Computed values

BaPtPb3 (I4mm) by HSE06 => unit cell volume 298.5 Å³, number of formula units Z 2
HfZr2GeC4 (P3m1) by PBEsol => cell volume V (8 atoms) 120.2 Å³
AuCu3 (Pmm2) by EAM (force field) => volume of the conventional unit cell (Z = 1) 53.26 Å³
V6CdPbTl4O24 (C2/m) by r²SCAN+U => conventional cell volume (72 atoms) 1045 Å³
V5SiC2 (I4/mcm) by r2SCAN => unit cell volume (32 atoms) 339.2 Å³
TeCl2 (P4_2/mnm) by r²SCAN+D3(BJ) (remark: doubtful) => volume of the unit cell 234.0 Å³, number of atoms in the cell 6
PbCdRhIr (F-43m) by PET-OMat-S (machine-learned potential) => conventional cell volume (Z = 4) 288.1 Å³, volume per atom 18.00 Å³
Cs2Te (Pnma) by MACE-MPA-0 (machine-learned potential) => cell volume 643.1 Å³, number of formula units Z 4
Li2SiO3 (Cmc2_1) by PET-MAD-S 1.6 (machine-learned potential) => unit-cell volume (Z = 4) 233.0 Å³
C10H4N2S2 (P-1) by LDA => volume of the unit cell (18 atoms) 198.2 Å³, volume per atom 11.01 Å³
HgInO (P4/mmm) by AM05 => unit cell volume 56.83 Å³, number of atoms in the cell 3, volume per atom 18.94 Å³
Cu2HfLa (P4/mmm) by HISS => cell volume V 82.09 Å³, number of atoms in the cell 4
Na5Sb2H (P4mm) by PBEsol => cell volume 206.8 Å³, number of formula units Z 1, volume per atom 25.85 Å³
LiVF6 (C2/m) by HSE06 => volume of the unit cell 220.0 Å³, number of atoms in the cell 16, volume per atom 13.75 Å³
MoTiSSe3 (P3m1) by GFN1-xTB (tight binding) (remark: doubtful: it relaxed to a cell whose proportions differ from the given one's by over 8%) => cell volume V (6 atoms) 115.3 Å³
Fe2Ba3O6 (P2_1/c) by r2SCAN => unit-cell volume (Z = 2) 363.4 Å³